First-principles data

compound, space group, method, result
ScZnRbSe₃, #63, r2SCAN+rVV10, electron mass parallel to the a-axis 0.44 m₀; effective electron mass in the c direction 1.5 m₀; m_e* along b 8.6 m₀
V₅TaC₄, #12, r2SCAN, ⟨ε_2^inter⟩ (λ = 800–2500 nm) 41.5; ⟨σ_abs⟩/V over the 700–1350 nm band for a small sphere in H₂O 4.6 μm² per μm³; ⟨σ_abs⟩/V over the 400–700 nm band for a small sphere in H₂O 13.3 μm² per μm³
Zn₂Ti₂InSc₃N₂, #69, r2SCAN, density of electronic states g(E) within roughly 0.4 eV on either side of the Fermi level 0.596 states/eV per atom
Al₂ZnGeN₄, #121, GW (G0W0 from r2SCAN), theoretical minimum direct band gap 4.65 eV; spectral weight of the quasiparticle peak at the VBM 0.79; Z(CBM) 0.82; theoretical electronic band gap E_g with SOC included 4.63 eV; theoretical smallest same-k valence-to-conduction gap with SOC 4.65 eV